{"formula": "V5B4S4", "sg": "No. 6", "xc": "PBE", "maximum local moment m_max [Bohr magnetons]": 1.56, "Js [T]": 0.00, "absolute spin polarisation at the Fermi level [%]": 0.0, "FM stabilisation energy against the most favourable competing order [meV per magnetic atom]": -141.4}
{"formula": "CuTaW2", "sg": "No. 99", "xc": "optB88-vdW", "volume [A^3/atom]": 15.6}
{"formula": "Sb2O3(TeO3)", "sg": "No. 4", "xc": "r2SCAN, static, by perturbation theory", "static powder SHG coefficient [pm/V]": 3.66, "directional maximum of static d_SHG for like polarizations [pm/V]": 5.54}
{"formula": "TlGeBr3", "sg": "R-3", "xc": "r2SCAN", "highest zone-centre vibrational wavenumber excluding the longitudinal-optical (LO) shift [cm^-1]": 219, "wavenumber of the most intense Raman band in the 120–400 cm⁻¹ region [cm^-1]": 203, "Raman scattering efficiency of the strongest peak in the 120–400 cm⁻¹ range [10⁻⁹ per cm and steradian]": 764.2, "differential Raman cross-section per unit volume summed over all non-LO lines between 120 and 400 cm⁻¹ [10⁻⁹ per cm and steradian]": 947.0, "peak area of the strongest Raman mode in the 120–400 cm⁻¹ region normalized to the area of the entire spectrum [%]": 23}